DFT results

Task: estimate the HSE06+BSE result for 8H-SiC [P63mc] (+1% biaxial strain in the (0001) plane).
Answer: n(589 nm) with excitonic effects 2.738
In experiments on unstrained SiC (β (cubic)), the refractive index is 2.63 (at 671 nm, approximate).

Task: estimate the HSE06+BSE result for CdMg₂O₃ [Cmcm] (cell parameters taken from Mg₂ZnO₃).
Answer: n(589 nm) with excitonic effects 1.917